Computed values

Q: What does r2SCAN give for Mg4In2Bi (Cmcm)?
A: The states at the Fermi level is 0.37 per eV per atom.

Task: estimate the RPA@r2SCAN result for the Ta-Ru compound Ta3Ru (Fm-3m, #225).
Answer: energy of formation -0.2 eV/atom